crystal; space group; case; theory; result
ordered CaW0.5Mo0.5O3; C2/m, monoclinic; -; r2SCAN+U; bulk elastic modulus 175 GPa
MoAgCl6; R-3; -1% uniaxial strain along [1-100]; r2SCAN; volume 24 A^3/atom